Calculations on holes in the valence band of TiZr2Mg3N6 in C2/m, No. 12 with HSE06+SOC yield a thermoelectric power at room temperature and a carrier density of 1e+18 cm⁻³ of 522 μV K⁻¹, a thermoelectric power at room temperature and a carrier density of 1e+19 cm⁻³ of 331 μV K⁻¹, a thermoelectric power at room temperature and a carrier density of 1e+20 cm⁻³ of 179 μV K⁻¹ and a thermoelectric power at room temperature and a carrier density of 1e+21 cm⁻³ of 74 μV K⁻¹.
With r2SCAN+SOC, we obtain for holes in the valence band of InHg2AgTe4 in I-42m, No. 121 (remark: The undoped crystal's own electrons and holes change the coefficient by 10 μV/K or more up to 10¹⁹ per cm³ at 300 K, up to 10¹⁹ at 600 K and up to 10²⁰ at 900 K, and the second set's often at heavier doping and lower temperature too. Those values, of which some even have their sign reversed, hang on the gap, and on giving electrons and holes the same relaxation time. r2SCAN usually makes a gap too narrow. HSE06 gives these bands a gap of 0.25 eV) a thermoelectric power at room temperature and a carrier density of 1e+18 cm⁻³ of -23 μV K⁻¹, a thermoelectric power at room temperature and a carrier density of 1e+19 cm⁻³ of 192 μV K⁻¹, a thermoelectric power at room temperature and a carrier density of 1e+20 cm⁻³ of 93 μV K⁻¹ and a thermoelectric power at room temperature and a carrier density of 1e+21 cm⁻³ of 30 μV K⁻¹.
Calculations on holes in the valence band of Ta2NiS5 (tantalum nickel sulfide) in Cmcm, No. 63 with r2SCAN+SOC (remark: The undoped crystal's own electrons and holes change the coefficient by 10 μV/K or more up to 10²⁰ per cm³ at 300 K, up to 10²⁰ at 600 K and up to 10²¹ at 900 K, and the second set's often at heavier doping and lower temperature too. Those values, of which some even have their sign reversed, hang on the gap, and on giving electrons and holes the same relaxation time. r2SCAN usually makes a gap too narrow. HSE06 gives these bands a gap of 0.46 eV) yield a thermoelectric power at room temperature and a carrier density of 1e+18 cm⁻³ of -4 μV K⁻¹, a thermoelectric power at room temperature and a carrier density of 1e+19 cm⁻³ of 4 μV K⁻¹ and a thermoelectric power at room temperature and a carrier density of 1e+20 cm⁻³ of 65 μV K⁻¹.
With r2SCAN+SOC, we obtain for conduction electrons in NaZnSO4F in C2/c, No. 15 a thermoelectric power at room temperature and a carrier density of 1e+18 cm⁻³ of -407 μV K⁻¹, a thermoelectric power at room temperature and a carrier density of 1e+19 cm⁻³ of -216 μV K⁻¹ and a thermoelectric power at room temperature and a carrier density of 1e+20 cm⁻³ of -70 μV K⁻¹.
With HSE06+SOC, we obtain for conduction electrons in SnCdSbP in I212121, No. 24 a thermoelectric power at room temperature and a carrier density of 1e+18 cm⁻³ of -124 μV K⁻¹ and a thermoelectric power at room temperature and a carrier density of 1e+19 cm⁻³ of -44 μV K⁻¹.
Calculations on electrons in Cd2SeS in P3m1 with r2SCAN+SOC yield a thermoelectric power at room temperature and a carrier density of 1e+18 cm⁻³ of -238 μV K⁻¹, a thermoelectric power at room temperature and a carrier density of 1e+19 cm⁻³ of -85 μV K⁻¹ and a thermoelectric power at room temperature and a carrier density of 1e+20 cm⁻³ of -24 μV K⁻¹.
With HSE06+SOC, we obtain for conduction electrons in ZnAgYF6 in P-31c, No. 163 a thermoelectric power at room temperature and a carrier density of 1e+18 cm⁻³ of -417 μV K⁻¹, a thermoelectric power at room temperature and a carrier density of 1e+19 cm⁻³ of -224 μV K⁻¹ and a thermoelectric power at room temperature and a carrier density of 1e+20 cm⁻³ of -72 μV K⁻¹.
With HSE06+SOC, we obtain for holes in the valence band of ordered Ga0.5Al1.5O3 in P-1, No. 2 a thermoelectric power at room temperature and a carrier density of 1e+18 cm⁻³ of 672 μV K⁻¹, a thermoelectric power at room temperature and a carrier density of 1e+19 cm⁻³ of 474 μV K⁻¹, a thermoelectric power at room temperature and a carrier density of 1e+20 cm⁻³ of 279 μV K⁻¹ and a thermoelectric power at room temperature and a carrier density of 1e+21 cm⁻³ of 110 μV K⁻¹.